With r2SCAN + spin-orbit coupling, we obtain for free holes in Sr$_2$ZnTe$_2$F$_2$ [P$\bar{4}$m2] a highest power factor over relaxation time (300 K) of 28 ×10¹⁰ W/(m K² s), a highest power factor over relaxation time (600 K) of 49 ×10¹⁰ W/(m K² s) and a highest power factor over relaxation time (900 K) of 64 ×10¹⁰ W/(m K² s).
With HSE, we obtain for electron carriers in DySI [Pmmn] a highest power factor over relaxation time (300 K) of 28 ×10¹⁰ W/(m K² s), a highest power factor over relaxation time (600 K) of 62 ×10¹⁰ W/(m K² s) and a highest power factor over relaxation time (900 K) of 87 ×10¹⁰ W/(m K² s).
With r2SCAN + spin-orbit coupling, we obtain for free holes in Cu$_2$SnTe$_3$ [Imm2] (remark: The undoped crystal's own electrons and holes change the coefficient by 10 μV/K or more up to 10²⁰ per cm³ at 300 K, up to 10²⁰ at 600 K and up to 10²¹ at 900 K, and the second set's often at heavier doping and lower temperature too. Those values, of which some even have their sign reversed, hang on the overlap, and on giving electrons and holes the same relaxation time. r2SCAN can close a real gap. HSE06 gives these bands no gap) a highest power factor over relaxation time (300 K) of 4.4 ×10¹⁰ W/(m K² s), a highest power factor over relaxation time (600 K) of 15 ×10¹⁰ W/(m K² s) and a highest power factor over relaxation time (900 K) of 27 ×10¹⁰ W/(m K² s).
Calculations on free holes in Tl$_2$TiF$_6$ [P$\bar{3}$m1] with r2SCAN + spin-orbit coupling yield a highest power factor over relaxation time (300 K) of 31 ×10¹⁰ W/(m K² s), a highest power factor over relaxation time (600 K) of 48 ×10¹⁰ W/(m K² s) and a highest power factor over relaxation time (900 K) of 53 ×10¹⁰ W/(m K² s).
With r2SCAN + spin-orbit coupling, we obtain for free holes in MgCdSi$_2$As$_4$ [I$\bar{4}$] a highest power factor over relaxation time (with a coefficient of at least 100 microvolt per K, 300 K) of 15 ×10¹⁰ W/(m K² s).
With r2SCAN + spin-orbit coupling, we obtain for electron carriers in Na$_2$CaP$_4$O$_{12}$ [P4/nbm] a highest power factor over relaxation time (300 K) of 3.0 ×10¹⁰ W/(m K² s), a highest power factor over relaxation time (600 K) of 8.3 ×10¹⁰ W/(m K² s) and a highest power factor over relaxation time (900 K) of 16 ×10¹⁰ W/(m K² s).
Calculations on electron carriers in Ba$_2$SrTi$_3$O$_9$ [Cmm2] with HSE06 + spin-orbit coupling yield a highest power factor over relaxation time (300 K) of 8.6 ×10¹⁰ W/(m K² s), a highest power factor over relaxation time (600 K) of 23 ×10¹⁰ W/(m K² s) and a highest power factor over relaxation time (900 K) of 42 ×10¹⁰ W/(m K² s).
Calculations on holes in Li2ZnSn [Fm-3m] with r2SCAN + spin-orbit coupling (remark: The undoped crystal's own electrons and holes change the coefficient by 10 μV/K or more up to 10²¹ per cm³ at 300 K, up to 10²¹ at 600 K and up to 10²¹ at 900 K, and the second set's often at heavier doping and lower temperature too. Those values hang on the overlap, and on giving electrons and holes the same relaxation time. r2SCAN can close a real gap. HSE06 gives these bands no gap) yield a highest power factor over relaxation time (300 K) of 1.1 ×10¹⁰ W/(m K² s), a highest power factor over relaxation time (600 K) of 3.0 ×10¹⁰ W/(m K² s) and a highest power factor over relaxation time (900 K) of 5.3 ×10¹⁰ W/(m K² s).
With HSE06 + spin-orbit coupling, we obtain for electron carriers in ordered Sr$_{0.5}$Ca$_{0.5}$S [R$\bar{3}$m] a highest power factor over relaxation time (300 K) of 10 ×10¹⁰ W/(m K² s), a highest power factor over relaxation time (600 K) of 29 ×10¹⁰ W/(m K² s) and a highest power factor over relaxation time (900 K) of 52 ×10¹⁰ W/(m K² s).
Calculations on free holes in C$_{10}$H$_{26}$O$_6$P$_2$Sn [P$\bar{1}$] with r2SCAN + spin-orbit coupling yield a highest power factor over relaxation time (300 K) of 4.4 ×10¹⁰ W/(m K² s), a highest power factor over relaxation time (600 K) of 4.0 ×10¹⁰ W/(m K² s) and a highest power factor over relaxation time (900 K) of 3.2 ×10¹⁰ W/(m K² s).
Calculations on electron carriers in Mg$_2$InTaO$_6$ [R3] with r2SCAN + spin-orbit coupling yield a highest power factor over relaxation time (300 K) of 13 ×10¹⁰ W/(m K² s), a highest power factor over relaxation time (600 K) of 29 ×10¹⁰ W/(m K² s) and a highest power factor over relaxation time (900 K) of 37 ×10¹⁰ W/(m K² s).
With HSE06 + spin-orbit coupling, we obtain for holes in SrCaZnAsP [Cmc21] a highest power factor over relaxation time (with a coefficient of at least 100 microvolt per K, 300 K) of 4.9 ×10¹⁰ W/(m K² s) and a highest power factor over relaxation time (with a coefficient of at least 100 microvolt per K, 600 K) of 17 ×10¹⁰ W/(m K² s).